First-principles data

According to r2SCAN+rVV10 and r2SCAN, monoclinic Be2 Mg1 Te3 (Cc) has a max. longitudinal piezo coefficient e of 0.07 C m⁻², a highest longitudinal piezoelectric charge constant d of 1.0 pC/N, a largest shear piezoelectric strain coefficient of 1.6 pC/N, a magnitude of dh of 0.4 pC/N, a maximum g33 over all directions of 12.9 mV m/N and a max. thickness-mode k² of 0.1 %.

At the r2SCAN+rVV10 and r2SCAN level, orthorhombic S3 Sr1 Te1 (Pna2_1) shows a max. longitudinal piezo coefficient e of 0.53 C m⁻², a highest longitudinal piezoelectric charge constant d of 17.4 pC/N, a largest shear piezoelectric strain coefficient of 37.0 pC/N, a magnitude of dh of 5.8 pC/N, a maximum g33 over all directions of 132 mV m/N and a max. thickness-mode k² of 4.0 %.

At the r2SCAN meta-GGA level, monoclinic Cu2 In2 S6 Si1 (Cc) shows a max. longitudinal piezo coefficient e of 0.45 C m⁻², a highest longitudinal piezoelectric charge constant d of 6.4 pC/N, a largest shear piezoelectric strain coefficient of 11.0 pC/N, a magnitude of dh of 3.7 pC/N, a maximum g33 over all directions of 59.3 mV m/N and a max. thickness-mode k² of 2.1 %.

According to r2SCAN meta-GGA, melilite-type Ho2Be2SiO7 has a max. longitudinal piezo coefficient e of 0.57 C m⁻², a highest longitudinal piezoelectric charge constant d of 3.1 pC/N, a largest shear piezoelectric strain coefficient of 6.5 pC/N, a magnitude of dh of 0.0 pC/N, a maximum g33 over all directions of 32.3 mV m/N and a max. thickness-mode k² of 1.1 %.

At the r2SCAN+rVV10 and r2SCAN level, BaAu2GeS4 (I222) shows a max. longitudinal piezo coefficient e of 0.08 C m⁻², a largest shear piezoelectric strain coefficient of 14.1 pC/N, a magnitude of dh of 0.0 pC/N, a max. thickness-mode k² of 0.2 %, a peak electromechanical coupling k² of the shear thickness mode of 1.3 % and a thin-film piezo coefficient e31f (max.) of 0.19 C m⁻².

At the r2SCAN meta-GGA level, monoclinic manganese tetraphosphide (MnP4) (Cc) shows a max. longitudinal piezo coefficient e of 0.13 C m⁻², a highest longitudinal piezoelectric charge constant d of 0.5 pC/N, a largest shear piezoelectric strain coefficient of 0.9 pC/N, a magnitude of dh of 0.4 pC/N, a maximum g33 over all directions of 2.5 mV m/N and a max. thickness-mode k² of 0.0 %.

According to r2SCAN+rVV10 and r2SCAN, rhombohedral ordered Mg0.2Cd0.8Se (R3m) has a max. longitudinal piezo coefficient e of 0.27 C m⁻², a highest longitudinal piezoelectric charge constant d of 6.0 pC/N, a largest shear piezoelectric strain coefficient of 10.2 pC/N, a magnitude of dh of 0.1 pC/N, a maximum g33 over all directions of 73.7 mV m/N and a max. thickness-mode k² of 1.1 %.

According to r2SCAN meta-GGA, monoclinic Al2 Ca1 O6 Si1 (C2) has a max. longitudinal piezo coefficient e of 0.13 C m⁻², a highest longitudinal piezoelectric charge constant d of 0.7 pC/N, a largest shear piezoelectric strain coefficient of 1.6 pC/N, a magnitude of dh of 0.1 pC/N, a maximum g33 over all directions of 9.3 mV m/N and a max. thickness-mode k² of 0.1 %.

At the r2SCAN meta-GGA level, SrCaTi2N4 (P4mm) shows a max. longitudinal piezo coefficient e of 0.89 C m⁻², a highest longitudinal piezoelectric charge constant d of 8.1 pC/N, a largest shear piezoelectric strain coefficient of 21.0 pC/N, a magnitude of dh of 0.1 pC/N, a maximum g33 over all directions of 29.9 mV m/N and a max. thickness-mode k² of 1.6 %.

According to r2SCAN+U and HSE06, CrV2MoO6 (R3) has a max. longitudinal piezo coefficient e of 0.49 C m⁻², a highest longitudinal piezoelectric charge constant d of 1.2 pC/N, a largest shear piezoelectric strain coefficient of 3.0 pC/N, a magnitude of dh of 2.5 pC/N, a maximum g33 over all directions of 9.8 mV m/N and a max. thickness-mode k² of 0.5 %.

According to r2SCAN meta-GGA, tetragonal B1 Cu1 Hg2 S4 (I-4) has a max. longitudinal piezo coefficient e of 0.39 C m⁻², a highest longitudinal piezoelectric charge constant d of 5.2 pC/N, a largest shear piezoelectric strain coefficient of 15.8 pC/N, a magnitude of dh of 0.0 pC/N, a maximum g33 over all directions of 29.6 mV m/N and a max. thickness-mode k² of 0.7 %.

At the r2SCAN meta-GGA level, tetragonal Ge2 O8 Sc1 Ta1 (I-4m2) shows a max. longitudinal piezo coefficient e of 0.57 C m⁻², a highest longitudinal piezoelectric charge constant d of 2.9 pC/N, a largest shear piezoelectric strain coefficient of 6.6 pC/N, a magnitude of dh of 0.0 pC/N, a maximum g33 over all directions of 19.7 mV m/N and a max. thickness-mode k² of 0.6 %.

At the r2SCAN+U and HSE06 level, hexagonal Co1 Li8 O6 (P6_3cm) shows a max. longitudinal piezo coefficient e of 0.11 C m⁻², a highest longitudinal piezoelectric charge constant d of 0.6 pC/N, a largest shear piezoelectric strain coefficient of 0.8 pC/N, a magnitude of dh of 1.5 pC/N, a maximum g33 over all directions of 8.9 mV m/N and a max. thickness-mode k² of 0.1 %.

At the r2SCAN and PBEsol+U level, hexagonal Al1 Fe1 S7 Sm3 (P6_3) shows a max. longitudinal piezo coefficient e of 1.12 C m⁻², a highest longitudinal piezoelectric charge constant d of 18.6 pC/N, a largest shear piezoelectric strain coefficient of 20.0 pC/N, a magnitude of dh of 5.5 pC/N, a maximum g33 over all directions of 106 mV m/N and a max. thickness-mode k² of 8.0 %.

According to r2SCAN meta-GGA, LaY15O24 (C2) has a max. longitudinal piezo coefficient e of 0.10 C m⁻², a highest longitudinal piezoelectric charge constant d of 0.5 pC/N, a largest shear piezoelectric strain coefficient of 0.9 pC/N, a magnitude of dh of 0.4 pC/N, a maximum g33 over all directions of 4.3 mV m/N and a max. thickness-mode k² of 0.0 %.

According to r2SCAN meta-GGA, rhombohedral Cu3 S1 Se3 Ta1 (R3m) has a max. longitudinal piezo coefficient e of 0.16 C m⁻², a highest longitudinal piezoelectric charge constant d of 3.8 pC/N, a largest shear piezoelectric strain coefficient of 5.8 pC/N, a magnitude of dh of 0.6 pC/N, a maximum g33 over all directions of 63.7 mV m/N and a max. thickness-mode k² of 0.7 %.

According to r2SCAN+U and HSE06, rhombohedral Ni1 O24 P6 Sn2 Ti3 (R3) has a max. longitudinal piezo coefficient e of 0.71 C m⁻², a highest longitudinal piezoelectric charge constant d of 4.6 pC/N, a largest shear piezoelectric strain coefficient of 5.3 pC/N, a magnitude of dh of 9.1 pC/N, a maximum g33 over all directions of 39.6 mV m/N and a max. thickness-mode k² of 3.5 %.

At the r2SCAN meta-GGA level, monoclinic aluminum selenide (Al2Se3) (Cc) shows a max. longitudinal piezo coefficient e of 0.14 C m⁻², a highest longitudinal piezoelectric charge constant d of 2.9 pC/N, a largest shear piezoelectric strain coefficient of 5.4 pC/N, a magnitude of dh of 4.0 pC/N, a maximum g33 over all directions of 44.9 mV m/N and a max. thickness-mode k² of 0.5 %.

At the r2SCAN and HSE06 level, rhombohedral In1 Ir1 Mg2 O6 (R3) shows a max. longitudinal piezo coefficient e of 0.41 C m⁻², a highest longitudinal piezoelectric charge constant d of 2.9 pC/N, a largest shear piezoelectric strain coefficient of 6.0 pC/N, a magnitude of dh of 1.3 pC/N, a maximum g33 over all directions of 23.8 mV m/N and a max. thickness-mode k² of 0.5 %.

According to r2SCAN+rVV10 and r2SCAN, hexagonal ordered GaSe0.75S0.25 (P6_3mc) has a max. longitudinal piezo coefficient e of 0.01 C m⁻², a highest longitudinal piezoelectric charge constant d of 0.3 pC/N, a largest shear piezoelectric strain coefficient of 0.4 pC/N, a magnitude of dh of 0.2 pC/N, a maximum g33 over all directions of 6.2 mV m/N and a max. thickness-mode k² of 0.0 %.

According to r2SCAN meta-GGA, tetragonal copper(I) sulfide has a max. longitudinal piezo coefficient e of 0.00 C m⁻², a highest longitudinal piezoelectric charge constant d of 0.0 pC/N, a largest shear piezoelectric strain coefficient of 1.8 pC/N, a magnitude of dh of 0.0 pC/N, a maximum g33 over all directions of 0.0 mV m/N and a max. thickness-mode k² of 0.0 %.

According to r2SCAN+rVV10 and r2SCAN, orthorhombic germanium disulfide (Fdd2) has a max. longitudinal piezo coefficient e of 0.09 C m⁻², a highest longitudinal piezoelectric charge constant d of 3.2 pC/N, a largest shear piezoelectric strain coefficient of 8.7 pC/N, a magnitude of dh of 2.4 pC/N, a maximum g33 over all directions of 51.8 mV m/N and a max. thickness-mode k² of 0.4 %.

According to r2SCAN meta-GGA, orthorhombic Ba1 Ga4 O8 Sr1 (Imm2) has a max. longitudinal piezo coefficient e of 1.22 C m⁻², a highest longitudinal piezoelectric charge constant d of 12.4 pC/N, a largest shear piezoelectric strain coefficient of 13.6 pC/N, a magnitude of dh of 4.7 pC/N, a maximum g33 over all directions of 110 mV m/N and a max. thickness-mode k² of 10.1 %.

According to r2SCAN+U and HSE06, rhombohedral Cr1 Mg1 O12 P3 Ti1 (R3c) has a max. longitudinal piezo coefficient e of 0.19 C m⁻², a highest longitudinal piezoelectric charge constant d of 1.2 pC/N, a largest shear piezoelectric strain coefficient of 2.3 pC/N, a magnitude of dh of 0.6 pC/N, a maximum g33 over all directions of 14.1 mV m/N and a max. thickness-mode k² of 0.2 %.

According to r2SCAN+rVV10 and r2SCAN, tetragonal Ag1 Cd2 Ga1 Se4 (I-42m) has a max. longitudinal piezo coefficient e of 0.25 C m⁻², a highest longitudinal piezoelectric charge constant d of 5.5 pC/N, a largest shear piezoelectric strain coefficient of 11.6 pC/N, a magnitude of dh of 0.0 pC/N, a maximum g33 over all directions of 59.8 mV m/N and a max. thickness-mode k² of 0.8 %.

According to r2SCAN+U+rVV10 and HSE06, monoclinic NH4VO(PO4)·H2O (P2_1) has a max. longitudinal piezo coefficient e of 0.38 C m⁻², a highest longitudinal piezoelectric charge constant d of 8.6 pC/N, a largest shear piezoelectric strain coefficient of 19.1 pC/N, a magnitude of dh of 3.7 pC/N, a maximum g33 over all directions of 144 mV m/N and a max. thickness-mode k² of 3.3 %.

At the r2SCAN meta-GGA level, orthorhombic Cr1 Mg3 N4 (Pmn2_1) shows a max. longitudinal piezo coefficient e of 1.24 C m⁻², a highest longitudinal piezoelectric charge constant d of 13.1 pC/N, a largest shear piezoelectric strain coefficient of 15.6 pC/N, a magnitude of dh of 1.9 pC/N, a maximum g33 over all directions of 102 mV m/N and a max. thickness-mode k² of 7.6 %.

According to r2SCAN+U and HSE06, rhombohedral Co1 In2 O6 Sn1 (R3) has a max. longitudinal piezo coefficient e of 0.94 C m⁻², a highest longitudinal piezoelectric charge constant d of 4.5 pC/N, a largest shear piezoelectric strain coefficient of 4.3 pC/N, a magnitude of dh of 3.9 pC/N, a maximum g33 over all directions of 34.4 mV m/N and a max. thickness-mode k² of 3.0 %.

According to r2SCAN meta-GGA, orthorhombic Al2 Ca1 F2 O8 Sr5 (Fmm2) has a max. longitudinal piezo coefficient e of 0.34 C m⁻², a highest longitudinal piezoelectric charge constant d of 2.6 pC/N, a largest shear piezoelectric strain coefficient of 4.1 pC/N, a magnitude of dh of 0.5 pC/N, a maximum g33 over all directions of 18.2 mV m/N and a max. thickness-mode k² of 0.5 %.

According to r2SCAN+rVV10 and r2SCAN, zinc-blende CdTe (F-43m) has a max. longitudinal piezo coefficient e of 0.10 C m⁻², a highest longitudinal piezoelectric charge constant d of 2.6 pC/N, a largest shear piezoelectric strain coefficient of 4.5 pC/N, a magnitude of dh of 0.0 pC/N, a maximum g33 over all directions of 27.9 mV m/N and a max. thickness-mode k² of 0.2 %.